* Na2O4Pt3 in Immm, no. 71: LDA cell volume (Z = 2) 218.6 Å³
* AgAuSn3 in C2, no. 5: PBEsol cell volume 460.1 Å³, number of atoms in the cell 20
* ScHfRuIr in Imm2: HSE06 cell volume (Z = 2) 133.6 Å³
* AlRbS2 in Ama2, no. 40: SevenNet-0+D3(BJ) (machine-learned potential) cell volume (Z = 4) 488.4 Å³
* InPtZr in P-62m, no. 189: SevenNet-0 (machine-learned potential) cell volume (Z = 3) 180.0 Å³
* Mg3Rh2Ga7 in C2/c: r²SCAN cell volume 829.9 Å³, number of atoms in the cell 48
* La2O6SrZr in R3, no. 146: PBEsol cell volume (hexagonal axes, 30 atoms) 471.8 Å³, volume per atom 15.73 Å³
* Fe12Ga5GeV6 in Cmmm, no. 65: r²SCAN cell volume (48 atoms) 583.7 Å³, volume per atom 12.16 Å³
* wurtzite-derived β-CuGaO2: r²SCAN cell volume 189.1 Å³, number of formula units Z 4
* Pb2ZrSnO6 in Pmm2: r²SCAN cell volume 142.4 Å³, number of formula units Z 1
* HfO6Si2 in C2, no. 5: AM05 cell volume 266.8 Å³, number of atoms in the cell 18, volume per atom 14.82 Å³
* Li2MnTe2 in P-3m1, no. 164: r2SCAN+rVV10 cell volume 115.9 Å³, number of atoms in the cell 5
* Mn4O8Sc in P6_3mc, no. 186: PBE+U cell volume (Z = 2) 296.4 Å³
* LiRe4Ta in F-43m, no. 216: r²SCAN cell volume 385.9 Å³, number of formula units Z 4, volume per atom 16.08 Å³
* tetragonal FOY: r²SCAN cell volume 80.10 Å³, number of atoms in the cell 6, volume per atom 13.35 Å³
* BiPd in P6_3/mmc, no. 194: PET-MAD-S 1.6 (machine-learned potential) cell volume 90.57 Å³, number of atoms in the cell 4